We ran r²SCAN on KHoP4O12 in C2/c (at 600 K) and found that its median mean free path Λ of thermal energy carriers is 2.0 nm, its median heat-carrier speed is 2.2 km s⁻¹ and its median phonon scattering time for heat-carrying modes is 0.87 ps.

When CrY₃S₆ in Pnnm (calculated at 300 K) is calculated with r²SCAN, the median mean free path Λ of thermal energy carriers is 19 nm, the median heat-carrier speed is 2.8 km s⁻¹ and the median phonon scattering time for heat-carrying modes is 6.4 ps.

When Mg2ZnRuO6 in R3 (at 300 K) is calculated with r²SCAN, the median mean free path Λ of thermal energy carriers is 20 nm, the median heat-carrier speed is 3.4 km s⁻¹ and the median phonon scattering time for heat-carrying modes is 5.3 ps.

We ran r2SCAN+rVV10 on BeZnTe₂ in Cm (calculated at 300 K) and found that its median mean free path Λ of thermal energy carriers is 180 nm, its median heat-carrier speed is 2.1 km s⁻¹ and its median phonon scattering time for heat-carrying modes is 84 ps.

When Ca₄SiN₄ in P2₁/c (calculated at 300 K) is calculated with r²SCAN, the median mean free path Λ of thermal energy carriers is 33 nm, the median heat-carrier speed is 4.1 km s⁻¹ and the median phonon scattering time for heat-carrying modes is 6.6 ps.

We ran r2SCAN+U on NiGe(BO3)2 in R-3 (at 300 K) and found that its median mean free path Λ of thermal energy carriers is 58 nm, its median heat-carrier speed is 4.6 km s⁻¹ and its median phonon scattering time for heat-carrying modes is 12 ps.

When ZnS in P3m1 (calculated at 600 K) is calculated with r²SCAN, the median mean free path Λ of thermal energy carriers is 130 nm, the median heat-carrier speed is 2.7 km s⁻¹ and the median phonon scattering time for heat-carrying modes is 52 ps.

When Ca₂SrBa₃Te₆ in C2/m (calculated at 600 K) is calculated with r2SCAN+rVV10, the median mean free path Λ of thermal energy carriers is 15 nm, the median heat-carrier speed is 1.7 km s⁻¹ and the median phonon scattering time for heat-carrying modes is 8.2 ps.